Calculated properties

When Sr2FePtO6 (space group P21/c) (at 600 K) is calculated with r2SCAN+U, the lattice thermal conductivity is 1.5 W/(m K), the isotopically pure lattice thermal conductivity is 1.5 W/(m K), the lattice thermal conductivity in 100 nm grains is 1.4 W/(m K), the lattice thermal diffusivity is 0.48 mm²/s, the isochoric heat capacity is 3.21 MJ/(m³ K) and the heat capacity weighted anharmonic linewidth percent of frequency is 7.7.
When BeSe (space group P4₂/mnm, tetragonal) (at 600 K) is calculated with r2SCAN meta-GGA, the lattice thermal conductivity is 18 W/(m K), the isotopically pure lattice thermal conductivity is 20 W/(m K), the lattice thermal conductivity in 100 nm grains is 11 W/(m K), the lattice thermal diffusivity is 8.3 mm²/s, the isochoric heat capacity is 2.17 MJ/(m³ K) and the heat capacity weighted anharmonic linewidth percent of frequency is 1.3.
When Zr2Se3S3 (space group Pm) (at 600 K) is calculated with r2SCAN+rVV10, the lattice thermal conductivity (a) is 3.4 W/(m K), the lattice thermal conductivity (b) is 7.3 W/(m K) and the lattice thermal conductivity (c) is 0.66 W/(m K).
We ran r2SCAN+rVV10 on HgBeTe2 (space group Pmc21) (at 300 K) and found that its lattice thermal conductivity (a) is 2.9 W/(m K), its lattice thermal conductivity (b) is 1.7 W/(m K) and its lattice thermal conductivity (c) is 1.8 W/(m K).
We ran r2SCAN+U+rVV10 on NiMn₂O₈ (space group P3̄, trigonal) (at 300 K) and found that its lattice thermal conductivity is 3.0 W/(m K), its isotopically pure lattice thermal conductivity is 3.0 W/(m K), its lattice thermal conductivity in 100 nm grains is 2.4 W/(m K), its lattice thermal diffusivity is 1.4 mm²/s, its isochoric heat capacity is 2.24 MJ/(m³ K) and its heat capacity weighted anharmonic linewidth percent of frequency is 2.9.
We ran r2SCAN meta-GGA on Cr2VS4 (space group C2/m) (at 600 K) and found that its lattice thermal conductivity (a) is 5.2 W/(m K), its lattice thermal conductivity (b) is 7.6 W/(m K) and its lattice thermal conductivity (c) is 6.6 W/(m K).
When GaAlO₃ (space group Pna2₁, orthorhombic) (at 300 K) is calculated with r2SCAN meta-GGA, the lattice thermal conductivity is 2.9 W/(m K), the isotopically pure lattice thermal conductivity is 2.9 W/(m K), the lattice thermal conductivity in 100 nm grains is 2.5 W/(m K), the lattice thermal diffusivity is 0.96 mm²/s, the isochoric heat capacity is 3.00 MJ/(m³ K) and the heat capacity weighted anharmonic linewidth percent of frequency is 2.8.
When Cu₂ZnGeSe₂S₂ (space group Pmn2₁, orthorhombic) (at 300 K) is calculated with r2SCAN meta-GGA, the lattice thermal conductivity (a) is 6.3 W/(m K), the lattice thermal conductivity (b) is 4.7 W/(m K) and the lattice thermal conductivity (c) is 6.5 W/(m K).
When CaCrO4 (space group I41/amd) (at 300 K) is calculated with r2SCAN meta-GGA, the lattice thermal conductivity is 5.2 W/(m K), the isotopically pure lattice thermal conductivity is 5.2 W/(m K), the lattice thermal conductivity in 100 nm grains is 4.1 W/(m K), the lattice thermal diffusivity is 2.3 mm²/s, the isochoric heat capacity is 2.22 MJ/(m³ K) and the heat capacity weighted anharmonic linewidth percent of frequency is 3.0.
We ran r2SCAN+U on Ac₂NiO₄ (space group I4/mmm, tetragonal) (at 300 K) and found that its lattice thermal conductivity (a) is 3.1 W/(m K), its lattice thermal conductivity (b) is 3.1 W/(m K) and its lattice thermal conductivity (c) is 3.1 W/(m K).
When MnFeSbO₆ (space group P4₂nm, tetragonal) (at 600 K) is calculated with r2SCAN+U, the lattice thermal conductivity is 11 W/(m K), the isotopically pure lattice thermal conductivity is 11 W/(m K), the lattice thermal conductivity in 100 nm grains is 7.3 W/(m K), the lattice thermal diffusivity is 3.0 mm²/s, the isochoric heat capacity is 3.61 MJ/(m³ K) and the heat capacity weighted anharmonic linewidth percent of frequency is 2.0.
When NdZnPO (space group R3̄m, rhombohedral) (at 600 K) is calculated with r2SCAN meta-GGA, the lattice thermal conductivity (a) is 5.2 W/(m K), the lattice thermal conductivity (b) is 5.2 W/(m K) and the lattice thermal conductivity (c) is 2.9 W/(m K).
When Ca₂MnGeO₆ (space group P2₁/c, monoclinic) (at 300 K) is calculated with r2SCAN+U, the lattice thermal conductivity is 7.7 W/(m K), the isotopically pure lattice thermal conductivity is 7.7 W/(m K), the lattice thermal conductivity in 100 nm grains is 5.4 W/(m K), the lattice thermal diffusivity is 2.5 mm²/s, the isochoric heat capacity is 3.06 MJ/(m³ K) and the heat capacity weighted anharmonic linewidth percent of frequency is 1.9.
We ran r2SCAN meta-GGA on AgGeTeO₆ (space group C2/c, monoclinic) (at 600 K) and found that its lattice thermal conductivity is 4.6 W/(m K), its isotopically pure lattice thermal conductivity is 4.7 W/(m K), its lattice thermal conductivity in 100 nm grains is 3.6 W/(m K), its lattice thermal diffusivity is 1.5 mm²/s, its isochoric heat capacity is 3.16 MJ/(m³ K) and its heat capacity weighted anharmonic linewidth percent of frequency is 2.4.
We ran r2SCAN meta-GGA on quartz-type BAsO₄ (space group P3₁21, trigonal) (at 600 K) and found that its lattice thermal conductivity is 5.2 W/(m K), its isotopically pure lattice thermal conductivity is 5.2 W/(m K), its lattice thermal conductivity in 100 nm grains is 3.7 W/(m K), its lattice thermal diffusivity is 1.5 mm²/s, its isochoric heat capacity is 3.37 MJ/(m³ K) and its heat capacity weighted anharmonic linewidth percent of frequency is 2.8.
When Cu₃V₂O₈ (space group P2₁/c, monoclinic) (at 600 K) is calculated with r2SCAN meta-GGA, the lattice thermal conductivity is 3.0 W/(m K), the isotopically pure lattice thermal conductivity is 3.0 W/(m K), the lattice thermal conductivity in 100 nm grains is 2.4 W/(m K), the lattice thermal diffusivity is 0.90 mm²/s, the isochoric heat capacity is 3.30 MJ/(m³ K) and the heat capacity weighted anharmonic linewidth percent of frequency is 4.7.